Calculated properties

Zr$_{2}$N$_{2}$S (space group P$\bar{3}$m1)
functional: PBEsol
S_298.15: 96.80 J/(mol K)

TaW$_{3}$ intermetallic (space group Immm)
functional: r2SCAN
heat capacity C$_{v}$ at 50 K: 23.6 J/(mol K)
heat capacity C$_{v}$ at 100 K: 64.4 J/(mol K)
heat capacity C$_{v}$ at 200 K: 88.8 J/(mol K)
heat capacity C$_{v}$ at 298 K: 94.4 J/(mol K)
heat capacity C$_{v}$ at 600 K: 98.4 J/(mol K)
heat capacity C$_{v}$ at 1000 K: 99.2 J/(mol K)

Rb4LiCe3S8 (space group R-3m)
functional: r2SCAN+rVV10
E$_{hull}$: 29 meV/atom
cohesive energy (E$_{coh}$): 4.53 eV atom⁻¹
D(E$_{F}$): 0.91 per eV per atom
unenhanced Sommerfeld coefficient γ: 34.4 mJ/(mol K²)
density: 3.82 g/cm³

Y5Ti3Sb8 (space group R-3m)
functional: PBEsol+DMFT
Sommerfeld coefficient γ: 38.24 mJ/(mol K²)

Mn$_{2}$CoSn intermetallic (space group Imm2)
functional: r2SCAN
phonon entropy at 50 K: 11.6 J/(mol K)
phonon entropy at 100 K: 43.6 J/(mol K)
phonon entropy at 200 K: 98.0 J/(mol K)
phonon entropy at 298 K: 134.8 J/(mol K)
phonon entropy at 600 K: 202.4 J/(mol K)
phonon entropy at 1000 K: 253.2 J/(mol K)

barium orthovanadate (Ba3V2O8) (space group R$\bar{3}$m)
functional: a learned potential, harmonic, at constant volume, without any electrons' part, on a structure that the potential relaxed and DFT didn't
constant-volume heat capacity C$_{V}$ at 298 K (MLIP, harmonic approximation): 254 J/(mol K)

Sc$_{4}$Rh$_{2}$In$_{5}$ intermetallic (space group P2/m)
functional: r2SCAN
E$_{hull}$: 24 meV/atom
cohesive energy (E$_{coh}$): 4.22 eV atom⁻¹
D(E$_{F}$): 0.51 per eV per atom
unenhanced Sommerfeld coefficient γ: 13.2 mJ/(mol K²)
density: 6.87 g/cm³

Sc$_{2}$Ti$_{2}$O$_{7}$ (scandium titanium oxide) (space group C2/m)
functional: r2SCAN, harmonic
r2SCAN ratio of the top to the bottom of the first phonon gap (1 if gapless): 1.02
zero-point energy (ZPE) calculated with r2SCAN: 72.0 meV/atom
DFT (r2SCAN) vibrational entropy at T = 298 K: 194 J/(mol K)

NiAs-type IrSb
functional: PET-OMAD-S (machine-learned potential)
lowest optical phonon frequency at Γ (imaginary shown as negative): 65.28 1/cm
isotropically averaged linear thermal expansion coefficient (TEC) at 300 K: 8.863 10⁻⁶/K
CTE perpendicular to c at 300 K: 11.55 10⁻⁶/K
linear thermal expansivity along c at 300 K: 3.495 10⁻⁶/K
mean Gruneisen parameter ⟨γ⟩ (300 K): 2.164
constant-pressure heat capacity (Cp) at 300 K: 49.00 J/(mol K)

Co$_{3}$GaIn$_{3}$ intermetallic (space group R$\bar{3}$m)
functional: PBEsol+DMFT
Sommerfeld coefficient γ: 25.907 mJ/(mol K²)

BaLa$_{2}$Rh$_{9}$ intermetallic (space group R$\bar{3}$m)
functional: r2SCAN
cohesive energy (E$_{coh}$): 5.30 eV atom⁻¹
D(E$_{F}$): 0.97 per eV per atom
unenhanced Sommerfeld coefficient γ: 27.5 mJ/(mol K²)
density: 10.1 g/cm³

Au$_{7}$Zn$_{3}$Ga intermetallic (space group C2/m)
functional: r2SCAN
E$_{hull}$: 87 meV/atom
cohesive energy (E$_{coh}$): 2.94 eV atom⁻¹
D(E$_{F}$): 0.26 per eV per atom
unenhanced Sommerfeld coefficient γ: 6.8 mJ/(mol K²)
density: 14.15 g/cm³
heat of formation with spin-orbit effects included: -0.096 eV atom⁻¹

TaW$_{2}$Mo intermetallic (space group Immm)
functional: PBEsol+DMFT
Sommerfeld coefficient γ: 3.748 mJ/(mol K²)

Zr3IrNi2Zn3 (space group P-62m), (10-10) surface, 6.1 Å film
functional: PBEsol+DMFT
Sommerfeld coefficient γ: 25.812 mJ/(mol K²)

AuSn$_{2}$:Ag,Pb (1 Ag_Au per 8 Au sites, 8 Pb_Sn per 16 Sn sites)
functional: r2SCAN
reaction volume change ΔV/V$_{0}$ (elements → compound): 3.71 %
formation energy relative to the pure elements: -0.0777 eV/atom
energy relative to competing phases: 0.040 eV/atom

CaLaAuTe$_{3}$ (calcium lanthanum gold telluride) (space group Cmcm)
functional: r2SCAN+rVV10
phonon entropy at 50 K: 61.2 J/(mol K)
phonon entropy at 100 K: 135.0 J/(mol K)
phonon entropy at 200 K: 229.2 J/(mol K)
phonon entropy at 298 K: 287.4 J/(mol K)
phonon entropy at 600 K: 390.6 J/(mol K)
phonon entropy at 1000 K: 466.8 J/(mol K)

CrRu$_{3}$Ga$_{2}$ intermetallic (space group P4/mmm)
functional: r2SCAN
E$_{hull}$: 24 meV/atom
cohesive energy (E$_{coh}$): 4.91 eV atom⁻¹
D(E$_{F}$): 0.60 per eV per atom
unenhanced Sommerfeld coefficient γ: 8.52 mJ/(mol K²)
density: 10.27 g/cm³

L21 TiCo$_{2}$Al, +3% uniaxial strain along [001], other dimensions held
functional: PBEsol+DMFT
Sommerfeld coefficient γ: 15.576 mJ/(mol K²)

tetragonal InGaAl2P4 (space group No. 115)
functional: PBEsol
lowest optical phonon frequency at Γ (imaginary shown as negative): 68.16 1/cm
isotropically averaged linear thermal expansion coefficient (TEC) at 300 K: 3.795 10⁻⁶/K
mean Gruneisen parameter ⟨γ⟩ (300 K): 0.556
constant-pressure heat capacity (Cp) at 300 K: 172.00 J/(mol K)
S_298.15: 202.32 J/(mol K)

SrBi$_{2}$Cu$_{2}$O$_{4}$Te$_{2}$ (space group I4/mmm)
functional: r2SCAN+rVV10
E$_{hull}$: 77 meV/atom
cohesive energy (E$_{coh}$): 4.08 eV atom⁻¹
D(E$_{F}$): 0.33 per eV per atom
unenhanced Sommerfeld coefficient γ: 8.6 mJ/(mol K²)
density: 7.35 g/cm³
heat of formation with spin-orbit effects included: -1.126 eV atom⁻¹

SrAl4O7 (space group C2/c)
functional: a learned potential, quasi-harmonic to first order, at constant pressure, on a structure that the potential relaxed and DFT didn't
heat capacity at constant pressure at 300 K by a learned potential: 200 J/(mol K)

CuZr$_{2}$Se$_{4}$ (copper zirconium selenide) (space group Fd$\bar{3}$m)
functional: r2SCAN
E$_{hull}$: 54 meV/atom
cohesive energy (E$_{coh}$): 4.92 eV atom⁻¹
D(E$_{F}$): 0.46 per eV per atom
unenhanced Sommerfeld coefficient γ: 7.63 mJ/(mol K²)
density: 5.76 g/cm³

Y$_{2}$W$_{4}$Zn$_{3}$C$_{3}$ (yttrium tungsten zinc carbide) (space group C2/c)
functional: r2SCAN
E$_{hull}$: 58 meV/atom
cohesive energy (E$_{coh}$): 5.87 eV atom⁻¹
D(E$_{F}$): 0.46 per eV per atom
unenhanced Sommerfeld coefficient γ: 13.0 mJ/(mol K²)
density: 10.83 g/cm³
heat of formation with spin-orbit effects included: -0.242 eV atom⁻¹

Sr2Ir(OH)8 (space group P21/c)
functional: r2SCAN
phonon entropy at 50 K: 23 J/(mol K)
phonon entropy at 100 K: 78 J/(mol K)
phonon entropy at 200 K: 190 J/(mol K)
phonon entropy at 298 K: 287 J/(mol K)
phonon entropy at 600 K: 509 J/(mol K)
phonon entropy at 1000 K: 701 J/(mol K)